Simulation summary

crystal  symmetry  system  method  remark  result
brucite Mg(OH)2  P-3m1  electrons  r²SCAN+SOC  -  highest power factor over relaxation time (300 K) 2.8 ×10¹⁰ W/(m K² s); highest power factor over relaxation time (600 K) 7.8 ×10¹⁰ W/(m K² s); highest power factor over relaxation time (900 K) 14 ×10¹⁰ W/(m K² s)
ZnPtO3 (zinc platinum oxide)  R-3  hole carriers  HSE06+SOC  -  highest power factor over relaxation time (300 K) 28 ×10¹⁰ W/(m K² s); highest power factor over relaxation time (600 K) 41 ×10¹⁰ W/(m K² s); highest power factor over relaxation time (900 K) 41 ×10¹⁰ W/(m K² s)
NaYGeO4  Pnma  holes  HSE06+SOC  -  highest power factor over relaxation time (300 K) 11 ×10¹⁰ W/(m K² s); highest power factor over relaxation time (600 K) 19 ×10¹⁰ W/(m K² s); highest power factor over relaxation time (900 K) 21 ×10¹⁰ W/(m K² s)
C6H12Li2O12S2  P-1  electron transport  HSE06+SOC  The electrons are so heavy that they may hop rather than move in bands, which the calculation assumes  highest power factor over relaxation time (300 K) 4.0 ×10¹⁰ W/(m K² s); highest power factor over relaxation time (600 K) 2.8 ×10¹⁰ W/(m K² s); highest power factor over relaxation time (900 K) 2.0 ×10¹⁰ W/(m K² s)
BaSr5O6 (barium strontium oxide)  C2/m  hole carriers  HSE06+SOC  -  highest power factor over relaxation time (300 K) 31 ×10¹⁰ W/(m K² s); highest power factor over relaxation time (600 K) 45 ×10¹⁰ W/(m K² s); highest power factor over relaxation time (900 K) 50 ×10¹⁰ W/(m K² s)
CaBiO3  R3  holes  HSE06+SOC  -  highest power factor over relaxation time (300 K) 28 ×10¹⁰ W/(m K² s); highest power factor over relaxation time (600 K) 44 ×10¹⁰ W/(m K² s); highest power factor over relaxation time (900 K) 51 ×10¹⁰ W/(m K² s)
double perovskite Ca2InSbO6  -  hole carriers  r²SCAN+SOC  The holes are so heavy that they may hop rather than move in bands, which the calculation assumes  highest power factor over relaxation time (300 K) 10 ×10¹⁰ W/(m K² s); highest power factor over relaxation time (600 K) 12 ×10¹⁰ W/(m K² s); highest power factor over relaxation time (900 K) 12 ×10¹⁰ W/(m K² s)
perovskite KZnF3  Pm-3m  electron transport  r²SCAN+SOC  -  highest power factor over relaxation time (300 K) 2.9 ×10¹⁰ W/(m K² s); highest power factor over relaxation time (600 K) 8.0 ×10¹⁰ W/(m K² s); highest power factor over relaxation time (900 K) 14 ×10¹⁰ W/(m K² s)
IrP2 (iridium phosphide)  P21/c  hole carriers  r²SCAN+SOC  The undoped crystal's own electrons and holes change the coefficient by 10 μV/K or more up to 10¹⁹ per cm³ at 900 K, and the second set's often at heavier doping and lower temperature too. Those values hang on the gap, and on giving electrons and holes the same relaxation time. r2SCAN usually makes a gap too narrow. HSE06 gives these bands a gap of 1.17 eV  highest power factor over relaxation time (with a coefficient of at least 100 microvolt per K, 300 K) 18 ×10¹⁰ W/(m K² s)
MgSe (magnesium selenide)  R3m  electron transport  HSE06+SOC  -  highest power factor over relaxation time (300 K) 1.9 ×10¹⁰ W/(m K² s); highest power factor over relaxation time (600 K) 5.1 ×10¹⁰ W/(m K² s); highest power factor over relaxation time (900 K) 9.2 ×10¹⁰ W/(m K² s)
InS (indium sulfide)  P-6m2  hole carriers  HSE06+SOC  -  highest power factor over relaxation time (300 K) 6.4 ×10¹⁰ W/(m K² s); highest power factor over relaxation time (600 K) 15 ×10¹⁰ W/(m K² s)
PbSe2  I4/mcm  holes  r²SCAN+SOC  The undoped crystal's own electrons and holes change the coefficient by 10 μV/K or more up to 10²⁰ per cm³ at 300 K, up to 10²⁰ at 600 K and up to 10²⁰ at 900 K, and the second set's often at heavier doping and lower temperature too. Those values, of which some even have their sign reversed, hang on the overlap, and on giving electrons and holes the same relaxation time. r2SCAN can close a real gap. HSE06 gives these bands no gap  highest power factor over relaxation time (300 K) 9.4 ×10¹⁰ W/(m K² s); highest power factor over relaxation time (600 K) 23 ×10¹⁰ W/(m K² s); highest power factor over relaxation time (900 K) 37 ×10¹⁰ W/(m K² s)
SrCa2Te3  Immm  electrons  r²SCAN+SOC  -  highest power factor over relaxation time (300 K) 10 ×10¹⁰ W/(m K² s); highest power factor over relaxation time (600 K) 27 ×10¹⁰ W/(m K² s); highest power factor over relaxation time (900 K) 48 ×10¹⁰ W/(m K² s)
Cs2HgO2  I4/mmm  holes  r²SCAN+SOC  -  highest power factor over relaxation time (300 K) 25 ×10¹⁰ W/(m K² s); highest power factor over relaxation time (600 K) 47 ×10¹⁰ W/(m K² s); highest power factor over relaxation time (900 K) 55 ×10¹⁰ W/(m K² s)
BaNiO3-type BaTiSe3  -  hole carriers  HSE06+SOC  -  highest power factor over relaxation time (with a coefficient of at least 100 microvolt per K, 300 K) 8.2 ×10¹⁰ W/(m K² s)
Nd2O2(O2)  C2/m  hole carriers  r²SCAN+SOC  -  highest power factor over relaxation time (300 K) 24 ×10¹⁰ W/(m K² s); highest power factor over relaxation time (600 K) 42 ×10¹⁰ W/(m K² s); highest power factor over relaxation time (900 K) 47 ×10¹⁰ W/(m K² s)